Simulation summary

## IrBe2 (Pnma)
PBE results
calculated density: 11.54 g cm⁻³
E_hull (compound itself excluded from the hull): -74 meV per atom
crystal binding energy relative to isolated atoms: 5.49 eV atom⁻¹
DOS at the Fermi level: 0.30 per eV per atom

## MgPdAl (Pnma)
r²SCAN results
calculated density: 5.23 g cm⁻³
E_hull (compound itself excluded from the hull): 24 meV per atom
crystal binding energy relative to isolated atoms: 3.78 eV atom⁻¹
DOS at the Fermi level: 0.33 per eV per atom

## platinum monoboride (No. 194)
r²SCAN results
calculated density: 15.54 g cm⁻³
E_hull (compound itself excluded from the hull): 280 meV per atom
crystal binding energy relative to isolated atoms: 5.87 eV atom⁻¹
DOS at the Fermi level: 0.43 per eV per atom
experiment: density 17.25 g/cm³ (hexagonal, theoretical density)

## full-Heusler GaNbFe2
r²SCAN results
calculated density: 8.42 g cm⁻³
E_hull (compound itself excluded from the hull): 91 meV per atom
crystal binding energy relative to isolated atoms: 4.79 eV atom⁻¹
DOS at the Fermi level: 0.39 per eV per atom

## RhCoLi2S4 (No. 15)
r²SCAN results
calculated density: 4.21 g cm⁻³
E_hull (compound itself excluded from the hull): 3 meV per atom
crystal binding energy relative to isolated atoms: 4.07 eV atom⁻¹

## Nb3SeI7 (No. 156)
r2SCAN+D4 results
calculated density: 5.92 g cm⁻³
E_hull (compound itself excluded from the hull): -32 meV per atom

## TiPdGe (F-43m)
r2SCAN+rVV10 results
calculated density: 7.34 g cm⁻³
E_hull (compound itself excluded from the hull): 83 meV per atom
crystal binding energy relative to isolated atoms: 5.14 eV atom⁻¹

## Mn4ZrP2 (No. 65)
r²SCAN results
calculated density: 6.68 g cm⁻³
E_hull (compound itself excluded from the hull): 150 meV per atom
crystal binding energy relative to isolated atoms: 4.20 eV atom⁻¹
DOS at the Fermi level: 0.35 per eV per atom